Task: estimate the r2SCAN meta-GGA result for MoIr5 (Cmmm).
Answer: colour parameter L* 87, a* (CIELAB colour) 0.00, b* value 2 and CIELAB chroma 2

Q: What does r2SCAN+rVV10 give for Cs2FeAlSe4 (C2, No. 5)?
A: The closest Al–Se contact distance is 2.39 Å, the closest Fe–Se contact distance is 2.40 Å and the closest Cs–Se contact distance is 3.71 Å.

In experiments on Mo2N (phase not stated), the formation enthalpy is -19.5 kcal/mol (298 K).
Task: estimate the TPSS result for Mo2N (dimolybdenum nitride) (R-3m, No. 166).
Answer: formation energy -0.26 eV atom⁻¹

Q: What does r2SCAN meta-GGA give for FeCoSn2 (P2/m, No. 10)?
A: The relative change in magnetic moment per unit volumetric strain, (dM/M)/(dV/V) is 1.31 and the inverse volume compressibility is 106 GPa.

Q: What does r2SCAN meta-GGA give for CoNi6Pt (P-6m2, No. 187)?
A: The relative change in magnetic moment per unit volumetric strain, (dM/M)/(dV/V) is 0.98 and the inverse volume compressibility is 220 GPa.

Task: estimate the r2SCAN+rVV10 result for AcGaS3 (C2/m).
Answer: CBM effective mass 0.52 m_0

Q: What does r2SCAN meta-GGA give for YCu5Al7 (Imm2, No. 44)?
A: The closest Cu–Al contact distance is 2.50 Å, the d_NN(Cu–Cu) is 2.52 Å, the d_NN(Al–Al) is 2.63 Å and the closest Y–Al contact distance is 2.98 Å.

Q: What does r2SCAN meta-GGA give for H-neodymium orthoborate (600 K)?
A: The cubic-to-harmonic force ratio in percent at classical thermal displacements is 19, the four-phonon percentage of the total scattering rate of heat-carrying phonons is 26 and the wave-like tunneling share of κ_L in percent is 35.